Within r²SCAN, monoclinic MoSb2 (space group #12) is found to have a nearest neighbours (Mo–Sb) of 2.75 Å. rhombohedral Sn2PdSr (space group #166) was studied in r²SCAN, where its nearest neighbours (Pd–Sn) equals 2.75 Å and its nearest neighbours (Sr–Sn) equals 3.37 Å.